Formula; Symmetry; Method; Result
orthorhombic ZnPtPd; Cmcm; DFT-r2SCAN; "reflectance at a wavelength of 450 nm 55 %; reflectance at a wavelength of 550 nm 59 %; reflectance at a wavelength of 633 nm 62 %; reflectance at a wavelength of 650 nm 62 %"
PdAuGa4; I41/amd; DFT-r2SCAN; "4p-projected electron count per Ga site in the occupied bands 2.0; mean energy of the filled gallium 4p states measured from the Fermi level -3.75 eV"